Computed values

With r²SCAN+rVV10, we obtain for La8NSe4S3 (R-3m) a plasma energy ħω_p of 2.44 eV, a root-mean-square Fermi velocity of 3.60 ×10⁵ m/s, a ρ_0λ product of 32.8 ×10⁻¹⁶ Ω m², a lowest plasma frequency ω_p of 2.27 eV, a highest plasma frequency ω_p in any direction of 2.52 eV and a ρ × λ (best axis) of 31.6 ×10⁻¹⁶ Ω m².
Calculations on Ni2RhPt (I-4m2) with r2SCAN yield a plasma energy ħω_p of 4.70 eV, a root-mean-square Fermi velocity of 3.45 ×10⁵ m/s, a ρ_0λ product of 9.06 ×10⁻¹⁶ Ω m², a lowest plasma frequency ω_p of 4.01 eV, a highest plasma frequency ω_p in any direction of 5.01 eV and a ρ × λ (best axis) of 8.06 ×10⁻¹⁶ Ω m².
Calculations on CaNiIn (C2/m) with r2SCAN yield a plasma energy ħω_p of 3.78 eV, a root-mean-square Fermi velocity of 5.03 ×10⁵ m/s, a ρ_0λ product of 18.9 ×10⁻¹⁶ Ω m², a lowest plasma frequency ω_p of 2.72 eV, a highest plasma frequency ω_p in any direction of 4.52 eV and a ρ × λ (best axis) of 13.5 ×10⁻¹⁶ Ω m².
With r2SCAN, we obtain for Zr2CuN (Cmcm) a plasma energy ħω_p of 3.34 eV, a root-mean-square Fermi velocity of 4.39 ×10⁵ m/s, a ρ_0λ product of 20.0 ×10⁻¹⁶ Ω m², a lowest plasma frequency ω_p of 2.65 eV, a highest plasma frequency ω_p in any direction of 3.93 eV and a ρ × λ (best axis) of 15.4 ×10⁻¹⁶ Ω m².